First-principles data

film of rhombohedral SrCN2(01-12) on cubic PbTiO3(110), fit 2
functional: r2SCAN+rVV10
work of separation: 0.773 J/m²
shortest distance across: 2.29 Å
interface dipole: -0.754 eV

film of tetragonal CoGa3(001) on cubic TiN(100)
functional: r2SCAN+rVV10
work of separation: 1.79 J/m²
shortest distance across: 2.04 Å
contact potential: 1.95 eV